DFT results

1. Pb2HFBr2 in P-4m2: HSE calculated band gap 3.11 eV
2. pyrite-type SiN2: PET-OMAD-S (machine-learned potential) shear modulus (Hill average) 338.5 GPa, Young's modulus (Hill average) 762.0 GPa, elastic constant C11 730.0 GPa, elastic constant C12 143.8 GPa, elastic constant C44 372.6 GPa, Poisson's ratio (Hill average) 0.126
3. IrPS in P2_13, P vacancy defect: r2SCAN with HSE06 band edges unpaired electrons (charge +1) 0.00, unpaired electrons (charge 0) 1, unpaired electrons (charge -1) 0.00, unpaired electrons (charge -2) 1
4. NaY2SbO6 in R3: HSE calculated least direct gap 5.41 eV, calculated band gap with spin-orbit coupling 5.16 eV, calculated least direct gap with spin-orbit coupling 5.39 eV
5. Co3Si in P6_3/mmc, Ti replacing Si, site fraction 1/6: GGA-PBEsol density of states within about 0.4 eV of the Fermi level 1.346 states/eV per atom
6. Ba2Al2O5 in Imma, Ti replacing Al, Wyckoff 4a (0, 0, 0), at the chemical potential limit that most favors the defect: r2SCAN with HSE06 band edges (remark: The perfect crystal gains by a distortion that a defect or a carrier set off in another calculation, so it is probably unstable at 0 K, and these numbers are for the undistorted form; Its formation energy is below zero at every Fermi level, so either the crystal takes up this defect in bulk, or a competing phase that would limit it isn't listed) formation energy with Fermi level in mid gap -1.89 eV
7. ordered Ga0.5Al0.5TaO4 in I-4: r²SCAN magnetic moment 0.00 μB/atom
8. Fe2Ni in Cmcm: r²SCAN elastic constant (C44) 91.1 GPa, elastic constant (C55) 119 GPa, elastic constant (C66) 96.8 GPa
9. C14H26NiO6 in P-1: r2SCAN+rVV10 shear modulus 6.9 GPa, Young's modulus 17.5 GPa, Poisson ratio 0.28, density 1.53 g/cm³, hydrostatic bulk modulus 12.9 GPa, universal anisotropy index 2.6
10. RbTlCeF6 in P4_2nm: r2SCAN shifted to the HSE06 gap refractive index at long wavelengths 1.54, electronic permittivity 2.38, refractive index at 589 nm 1.57, birefringence at long wavelengths 0.021, birefringence at 589 nm 0.022, Abbe number 26
11. Ba2Sr6PdPt in Fm-3m: r²SCAN (remark: metallic, and in good metals electrons carry most of the heat) bulk over shear modulus 1.78, longitudinal sound speed 2.97 km/s, transverse sound speed 1.68 km/s, mean sound speed 1.87 km/s, Debye temperature 155 K, minimum lattice thermal conductivity 0.27 W/(m K)
12. Rb2PdCd2Cl8 in C2/m: WC (remark: doubtful) hole mass (harmonic mean over directions) 3.314 m_e
13. LaCu3Ge in Cmcm: r²SCAN states at the Fermi level per eV per atom of its element (La 5d) 0.71, states at the Fermi level per eV per atom of its element (La 4f) 0.075, states at the Fermi level per eV per atom of its element (Cu 3d) 0.12, states at the Fermi level per eV per atom of its element (Ge 4s) 0.032, states at the Fermi level per eV per atom of its element (Ge 4p) 0.51
14. ordered Cd0.5Zn0.5O in P3m1, T/K = 300: r²SCAN frequency below which heat is carried (50%) 61 cm-1, frequency below which heat is carried (90%) 137 cm-1
15. Rb4Mo5O15(SeO3)2·2H2O in C2: r²SCAN mean Bader charge (Rb) 0.91 e, mean Bader charge (Mo) 2.78 e, mean Bader charge (H) 0.61 e, mean Bader charge (Se) 2.10 e, mean Bader charge (O) -1.05 e
16. Mn2FeAuN in P4/mmm: r²SCAN magnetisation 1.83 T, spin polarisation at Fermi level -27 %
17. fluorite-type strontium chloride, p-type conduction: HSE06+SOC Seebeck coefficient at 900 K (doping 1e+18 per cm³) 812 μV/K, Seebeck coefficient at 900 K (doping 1e+19 per cm³) 614 μV/K, Seebeck coefficient at 900 K (doping 1e+20 per cm³) 417 μV/K, Seebeck coefficient at 900 K (doping 1e+21 per cm³) 227 μV/K
18. Sr2Ag2Zn15 in R-3m: r²SCAN reflectance (450 nm) 69 %, reflectance (550 nm) 70 %, reflectance (633 nm) 68 %, reflectance (650 nm) 69 %
19. yttrium monoselenide in P6_3/mmc: r²SCAN mean Bader charge (Y) 1.66 e, mean Bader charge (Se) -1.66 e
20. Cd2HgZn3Se6 in P3m1, at the lattice parameters of Cd2HgZn3S6: HSE calculated smallest direct gap 1.567 eV
21. RhPt2Sn in P4/mmm: optB88-vdW (remark: without LO-TO splitting) highest zone-center phonon 191 cm-1
22. SrAlSn2 in P2_1/m: r²SCAN states at the Fermi level 0.22 per eV per atom
23. BeVS3 in C222_1: r2SCAN+rVV10 volume 18.8 Å³/atom
24. InWO2 in C2/m: r2SCAN+U elastic constant (C44) 32.6 GPa, elastic constant (C55) 34.6 GPa, elastic constant (C66) 4.3 GPa, elastic constant (C15) 12.9 GPa, elastic constant (C25) -5.9 GPa, elastic constant (C35) 3.5 GPa
25. gallium phosphide in F-43m, migration of the Hf interstitial, zinc-blende, net charge 0, unpaired electrons: 2: r²SCAN migration barrier (in all three dimensions) 1.22 eV
26. AgBiOSe in P4/nmm: r²SCAN electron mass (in the ab plane) 0.18 m_e, electron mass (along c) 0.37 m_e
27. Y15Bi4Mg5AsSe15 in R-3m, (01-15) surface: r2SCAN+rVV10 surface energy 0.56 J/m2
28. AuAgPd2In in Cm: MACE-MPA-0 (machine-learned potential) volume 17.8 Å³/atom
29. HfZrCoSi2 in C2/m: r²SCAN volume 15.7 Å³/atom
30. C2/c Pd5B2(100) on F-43m BeTe(110): r2SCAN+rVV10 (remark: this method failed a lab check: work of separation) work of separation 1.34 J/m²
31. BaAuSb2 in Cmcm: r2SCAN+rVV10 plasma frequency 4.73 eV, rms Fermi velocity 8.80 ×10⁵ m/s, resistivity times mean free path 20.3 ×10⁻¹⁶ Ω m², lowest plasma frequency 1.56 eV, highest plasma frequency 6.58 eV, resistivity times mean free path along best axis 11.1 ×10⁻¹⁶ Ω m²
32. MnBeSe2 in I-42d: PET-OMat-S (machine-learned potential) (remark: not the ground state) lowest optical phonon at the zone centre (negative if imaginary) 73.87 cm⁻¹